Simulation summary

| Formula | Symmetry | Functional | Result |
|---|---|---|---|
| Li<sub>3</sub>PdSc<sub>3</sub>O<sub>8</sub> (lithium palladium scandium oxide) | R-3m, No. 166 | r2SCAN | electron mass (in the ab plane) 0.86 m_e; electron mass (along c) 1.4 m_e |
| Gd<sub>3</sub>CuO<sub>6</sub> (gadolinium copper oxide) | P-1, No. 2 | r2SCAN | electron mass (at 6° from b) 1.0 m_e; electron mass (at 6° from a) 4.2 m_e; electron mass (at 4° from the normal to the ab plane) 9.6 m_e |
| Sr<sub>6</sub>ZnNb<sub>2</sub>O<sub>12</sub> (strontium zinc niobium oxide) | C2/m, No. 12 | r2SCAN | electron mass (along b) 0.59 m_e; electron mass (along a) 0.97 m_e |
| C<sub>18</sub>H<sub>19</sub>BrO<sub>2</sub> | P2<sub>1</sub>, No. 4 | r2SCAN+rVV10 | electron mass (along a) 1.9 m_e; electron mass (along b) 8.1 m_e |
| C<sub>9</sub>H<sub>9</sub>NO<sub>4</sub> | P-1, No. 2 | r2SCAN+rVV10 | electron mass (at 15° from [011]) 27 m_e; electron mass (at 27° from the normal to the bc plane) 47 m_e |
| UHg$_{2}$Cs$_{2}$Br$_{6}$ | C2/m | r2SCAN+rVV10 | electron mass (at 15° from the normal to the bc plane) 17 m_e; electron mass (along b) 18 m_e |
| ordered CdTe<sub>0.2</sub>Se<sub>0.8</sub> | P3m1, No. 156 | r2SCAN+rVV10 | electron mass (in the ab plane) 0.11 m_e; electron mass (along c) 0.10 m_e |
| Ge1 La2 S5 | P2<sub>1</sub>/c, No. 14 | r2SCAN | electron mass (along b) 1.4 m_e; electron mass (at 19° from the normal to the bc plane) 1.9 m_e; electron mass (at 19° from c) 5.3 m_e |
| C<sub>11</sub>H<sub>24</sub>BrNO<sub>2</sub> | P-1, No. 2 | r2SCAN+rVV10 | electron mass (at 3° from a) 3.8 m_e |
| BaMnBr<sub>5</sub> (barium manganese bromide) | C2/c, No. 15 | r2SCAN+U+rVV10 | electron mass (along b) 1.1 m_e |
| PbCl2-type BaBrCl | Pnma, No. 62 | r2SCAN+rVV10 | electron mass (along c) 0.61 m_e; electron mass (along a) 0.75 m_e; electron mass (along b) 1.5 m_e |
| Ca<sub>3</sub>Ta<sub>2</sub>O<sub>8</sub> (calcium tantalum oxide) | I4<sub>1</sub>/a, No. 88 | r2SCAN | electron mass (in the ab plane) 12 m_e; electron mass (along c) 5.8 m_e |